ScTa2Fe9 in R-3m by r2SCAN meta-GGA -> shortest Fe–Fe distance 2.39 Å, shortest Ta–Fe distance 2.80 Å, shortest Sc–Fe distance 2.81 Å
Fe2Ir in I4/mmm, double counting: fixed, bands: r2scan, kelvin: 600, wavelength: 5000 by r2SCAN+DMFT at 600 K with a fixed double counting, paramagnetic, from the conductivity under 0.5 eV -> plasma energy ħω_p from σ1(ω) below 0.5 eV in dynamical mean-field theory 5.44 eV
Nb2FeRuSb2 in Pm by r2SCAN meta-GGA -> enthalpy of formation -0.4 eV/atom
CuAsO4 in I41md by r2SCAN meta-GGA -> energy separation to the next valence band of the same spin 0.01 eV
Zr(SO4)2 in Pnma, CB electrons by r2SCAN+SOC -> maximum PF/τ at room temperature 15 ×10¹⁰ W/(m K² s), maximum PF/τ at 600 K 23 ×10¹⁰ W/(m K² s), maximum PF/τ at 900 K 26 ×10¹⁰ W/(m K² s)
Ca2Pd2Au5In in P4/mbm by r2SCAN meta-GGA -> ωp 4.65 eV, rms Fermi velocity ⟨v_F²⟩^(1/2) 7.51 ×10⁵ m/s, product of resistivity and mean free path 18.2 ×10⁻¹⁶ Ω m², lowest Drude plasma frequency 4.37 eV, ωp,max 5.17 eV, resistivity × MFP along the best axis 14.8 ×10⁻¹⁶ Ω m²
La4Mg3 in I4/mmm by r2SCAN meta-GGA -> lightness in the CIE L*a*b* color space 87, CIELAB red-green coordinate a* 0.00, b* 1, C* 1
ZnAl2Te4 in I-4, Te on Zn's site by r2SCAN+rVV10 with HSE06 band edges -> (2+/+) thermodynamic transition level above the valence band edge 0.19 eV, (2+/+) thermodynamic transition level below the conduction band edge 2.25 eV, (+/0) thermodynamic transition level above the valence band edge 0.66 eV, donor ionization energy (+/0) 1.79 eV, acceptor ionization energy (0/−) 1.49 eV, (0/−) thermodynamic transition level below the conduction band edge 0.95 eV
Sc2GeN in P6_3/mmc by r2SCAN, from the optical spectrum -> free-carrier plasma frequency ωp 4.05 eV
Sn(SO4)2 in C2/m by HSE06 hybrid DFT -> calculated VBM–CBM gap 5.0 eV
Mn2CoGe in F-43m by MS-B86bl (remark: doubtful: the run may have ended in a false, metastable or unconverged electronic or spin state) -> average DOS within approximately ±0.4 eV of the Fermi level 0.851 states/eV per atom, spin polarisation of the electronic states near the Fermi level -46.20 %, maximum local spin moment 3.585 μB
Li2TlBiO4 in I-42m by MACE-MPA-0 (machine-learned potential) -> min. optical phonon freq. at Γ (imag. as negative) 72.40 cm⁻¹
PX-phase PbTiO3 by r2SCAN meta-GGA (remark: no self-trapped carrier was found) -> electron self-trapping energy 0.00 eV, self-trapping energy of a metal- or metalloid-centered electron polaron 0.00 eV
GdYRh2Ga in Imm2 by r2SCAN meta-GGA -> ρλ product along the least favorable axis 37.1 ×10⁻¹⁶ Ω m²
Sc2RuPt3Si4 in P-4m2 by r2SCAN meta-GGA -> ωp 3.85 eV, rms Fermi velocity ⟨v_F²⟩^(1/2) 5.31 ×10⁵ m/s, product of resistivity and mean free path 17.9 ×10⁻¹⁶ Ω m², lowest Drude plasma frequency 2.46 eV, ωp,max 4.39 eV, resistivity × MFP along the best axis 13.7 ×10⁻¹⁶ Ω m²
LaZn5 (10-10) in P6/mmm, top layer Zn, then 2 Zn by r2SCAN meta-GGA -> vacuum work function 4.1 eV
Hf3Zr4TaN8 in R-3m by r2SCAN meta-GGA -> hyperbolic bandwidth 0.00 eV, mean interband ε″ (800–2500 nm) 19
C9H21P in P-1, H vacancy defect (VH), 2i site, fractional coordinates 0.21, 0.45, 0.49, in equilibrium with the competing phases the host would decompose into by r2SCAN+rVV10 with HSE06 band edges -> formation energy for EF in the middle of the band gap 1.50 eV
DySBr in Pmmn by r2SCAN+rVV10 (remark: 4f levels left out) -> exfoliation energy normalised by in-plane area 13.3 meV/Å^2, energy cost per atom of exfoliating a layer 48 meV/atom, ionisation energy I of the free-standing layer 7.12 eV, χ (monolayer) 3.80 eV, monolayer thickness t (top to bottom atomic plane) 6.20 Å
Ni(CH3O2N2)2·2H2O in C2/c by r2SCAN+U+rVV10 -> m*h (13° off [101]) 39 m₀
RbSbO2 in C2/c, holes by r2SCAN+SOC -> Seebeck coefficient (1e+18 cm⁻³ doping, 600 K) 785 μV K⁻¹, Seebeck coefficient (1e+19 cm⁻³ doping, 600 K) 587 μV K⁻¹, Seebeck coefficient (1e+20 cm⁻³ doping, 600 K) 388 μV K⁻¹, Seebeck coefficient (1e+21 cm⁻³ doping, 600 K) 188 μV K⁻¹
Hg2Co12Si16O41Cl8 in Cm by r2SCAN+U+rVV10 -> density 3.02 g/cm3, ΔE vs. competing phases 39 meV/atom
Pt3InO6 in Cmmm by r2SCAN meta-GGA -> density of electronic states at εF 0.27 per eV per atom
K8Pd3H8 in C2/m by r2SCAN meta-GGA -> hole effective mass at 13 degrees from the direction perpendicular to the bc plane 2.4 m₀, effective hole mass along a direction tilted 13° from the c axis 6.2 m₀, mh* along b 10 m₀